Simulation summary

1. ZnHfN₂ in Pna2₁: r2SCAN density 8.44 g/cm³, energy above competing phases 56 meV/atom, cohesive energy 5.47 eV/atom
2. ordered Hf₀.₅Zr₀.₅O₂ in Pmma: r2SCAN density 6.51 g/cm³, energy above competing phases 41 meV/atom, cohesive energy 7.63 eV/atom
3. FeGa2Sn in Pccn: r2SCAN density 7.65 g/cm³, energy above competing phases 95 meV/atom, cohesive energy 3.39 eV/atom
4. Pd₄SiSb in Pnma: r²SCANh density 10.01 g/cm³, energy above competing phases 53 meV/atom